DFT results

formula & space group & functional & remark & result \\
\hline
BiPb$_{2}$LiTe$_{4}$ & P2/m, #10 & r2SCAN+rVV10 & - & energy separation between the two highest valence bands 0.56 eV \\
NiCe & Cmcm, #63 & DFT-r2SCAN & - & Ni–Ni nearest-neighbor distance 2.68 Å; NN Ce–Ni separation 2.82 Å \\
In$_{4}$YLa$_{3}$ & P4/mmm, #123 & DFT-r2SCAN & - & atomic volume 30 Å^3/atom \\
Sc6Ir5Al & Immm & DFT-r2SCAN & - & volume-normalized absorption cross section of a small nanosphere in water (400–700 nm) 21 μm²/μm³; volume-normalized absorption cross section of a small nanosphere in water (700–1350 nm) 3.9 μm²/μm³ \\
NiPdGe$_{2}$ & P2$_{1}$/m, #11 & TASK & - & N(E) within ~0.2 eV of E$_{F}$ 0.310 states/eV per atom \\
Cr2As & P-62m & DFT-r2SCAN & - & ε″ (interband, 0.5 eV) 20; ε″ (interband, 0.75 eV) 24; ε″ (interband, 1 eV) 21; ε″ (interband, 1.25 eV) 21; ε″ (interband, 1.5 eV) 14; ε″ (interband, 2 eV) 14 \\
C6O3N6 & P63/m & r2SCAN+rVV10 & without LO-TO splitting & ω$_{max}$(Γ) 2259 cm⁻¹ \\
MgAg$_{3}$F$_{6}$ & P2$_{1}$/c, #14 & DFT-r2SCAN & - & elastic tensor component C$_{44}$ 20.7 GPa; elastic tensor component C$_{55}$ 13.6 GPa; elastic tensor component C$_{66}$ 26.4 GPa; elastic tensor component C$_{15}$ 11.0 GPa; elastic tensor component C$_{25}$ 7.3 GPa; elastic tensor component C$_{35}$ -2.2 GPa \\